With r²SCAN+rVV10, we obtain for LiRbCl2 in Cmcm, no. 63 a density of 2.60 g/cm³, an energy above competing phases of -2 meV/atom and a cohesive energy of 3.48 eV/atom.
Calculations on V2TiC in Cmcm, no. 63 with r2SCAN yield a field gradient Vzz (Ti) of -2.65 ×10²¹ V/m², a field gradient's asymmetry (Ti) of 0.97, a quadrupole coupling size (Ti) of 15.8 MHz, a highest NQR line (Ti) of 3.05 MHz, a field gradient Vzz (V) of 2.09 ×10²¹ V/m² and a field gradient's asymmetry (V) of 0.50.
With r2SCAN, we obtain for Ni2MnZr2 in Immm, no. 71 a plasma frequency of 2.72 eV, a rms Fermi velocity of 2.29 ×10⁵ m/s, a resistivity times mean free path of 16.5 ×10⁻¹⁶ Ω m², a lowest plasma frequency of 2.35 eV, a highest plasma frequency of 3.06 eV and a resistivity times mean free path along best axis of 13.2 ×10⁻¹⁶ Ω m².
With r2SCAN, we obtain for AgNaRb2F6 in Fm-3m, no. 225 a field gradient Vzz (Rb) of 0.00 ×10²¹ V/m², a field gradient Vzz (Na) of 0.00 ×10²¹ V/m², a field gradient Vzz (Ag) of 0.00 ×10²¹ V/m², a field gradient Vzz (F) of 13.3 ×10²¹ V/m² and a field gradient's asymmetry (F) of 0.00.